formula & symmetry & method & result \\
\hline
LiAgHgBr4 & I-4 & SCAN+rVV10 & unit-cell volume (14 atoms) 408.0 Å³; volume per atom 29.14 Å³ \\
ordered Cd0.5Zn0.5O & P3m1 & LDA & volume of the conventional unit cell (4 atoms) 53.73 Å³ \\